Calculated properties

1. SrCoN (Cmcm): DFT (r2SCAN) volume of the conventional unit cell 431.8 Å³, number of atoms in the cell 24
2. MgLa4Ag2Cu (C2/m): DFT (r2SCAN) volume of the conventional unit cell 442.0 Å³, number of formula units Z 2
3. LaNiSn2 (Cmcm): DFT (r2SCAN) volume of the conventional unit cell (16 atoms) 376.8 Å³
4. Ac5Ni6Rh4B10C5 (I4/mmm): DFT (r2SCAN) volume of the conventional unit cell 769.2 Å³, number of formula units Z 2
5. RuIr3Ga4 (Im-3m): DFT (r2SCAN) volume of the conventional unit cell (16 atoms) 219.7 Å³
6. K2Na6Ni3Ga4 (C2/m): r²SCAN+rVV10 volume of the conventional unit cell (90 atoms) 2678 Å³
7. half-Heusler ScAuSn (F-43m): DFT-LDA volume of the conventional unit cell (Z = 4) 258.2 Å³, volume per atom 21.51 Å³
8. Pt2AlGe (P21/c): DFT (PBEsol) volume of the conventional unit cell 252.5 Å³, number of formula units Z 4